crystal & symmetry & method & formation energy per atom [eV per atom] \\
\hline
K₄PaPu₃O₁₂ & Im-3m, No. 229 & r²SCAN+U & -2.9 \\